Calculated properties

LiSrP [P-6m2, No. 187] by HSE06 => volume of the unit cell 67.02 Å³, number of formula units Z 1
ZnCdSeTe [R3m, No. 160] by PBEsol => volume of the unit cell (hexagonal axes) 337.1 Å³, number of atoms in the cell 12
Al2MoTi3 [P-3m1, No. 164] by PBEsol => volume of the unit cell 93.75 Å³, number of atoms in the cell 6
calcium pyrotantalate [P2_1, No. 4] by r²SCAN => volume of the unit cell (44 atoms) 561.9 Å³
NbTaO5 [P-1, No. 2] by r²SCAN => volume of the unit cell 168.3 Å³, number of atoms in the cell 14, volume per atom 12.02 Å³
ZnNiCo3La [P-6m2, No. 187] by PBEsol => volume of the unit cell (Z = 1) 85.51 Å³
LiKRbAs [P2_1/m, No. 11] by HSE06 => volume of the unit cell (Z = 2) 257.5 Å³
In9Ni4Eu4Dy7 [Cmmm, No. 65] by PBE+U => volume of the unit cell 1198 Å³, number of atoms in the cell 48
InZn3AgS5 [P1, No. 1] by r²SCAN => volume of the unit cell 428.8 Å³, number of formula units Z 2
ordered Sn0.25Ge0.75Te [Pm, No. 6] by rev-vdW-DF2 => volume of the unit cell (8 atoms) 232.6 Å³
MnBO3 [R-3] by r2SCAN+U+rVV10 => volume of the unit cell (hexagonal axes, Z = 6) 272.1 Å³
Ti2ON2 [Iba2, No. 45] by r²SCAN => volume of the unit cell 838.4 Å³, number of formula units Z 16
RuCu [Pm-3m] by PET-OMat-S (machine-learned potential) => volume of the unit cell (2 atoms) 25.70 Å³
EuAgAl3 [I4mm] by HSEsol => volume of the unit cell (Z = 2) 208.2 Å³, volume per atom 20.82 Å³
ordered Cd0.5Hg0.5Te [Cm, No. 8] by r2SCAN+D3(BJ) => volume of the unit cell (8 atoms) 277.7 Å³
Ta2PdSe2S4 [C2/m] by r2SCAN+rVV10 => volume of the unit cell 367.2 Å³, number of atoms in the cell 18
WSSe [P-6m2, No. 187] by PET-MAD-S 1.6+D3(BJ) (machine-learned potential) => volume of the unit cell 115.5 Å³, number of formula units Z 2
PbSr2Se3 [Immm, No. 71] by r2SCAN+rVV10 => volume of the unit cell 359.9 Å³, number of atoms in the cell 12, volume per atom 29.99 Å³
dysprosium gallium garnet (DGG) by r²SCAN => volume of the unit cell 1846 Å³, number of atoms in the cell 160
CoNbSi [F-43m, No. 216] by HSE06 => volume of the unit cell 172.6 Å³, number of atoms in the cell 12
L12 Rh3Ti by LAK => volume of the unit cell 58.52 Å³, number of atoms in the cell 4
TaSiC2 [P6_3mc, No. 186] by PET-MAD-S 1.6 (machine-learned potential) => volume of the unit cell 97.87 Å³, number of formula units Z 2
Cu2La2Mg2Si3Ge [C2, No. 5] by vdW-DF2 => volume of the unit cell (20 atoms) 419.6 Å³
perovskite caesium calcium fluoride by PBE => volume of the unit cell (Z = 1) 95.80 Å³, volume per atom 19.16 Å³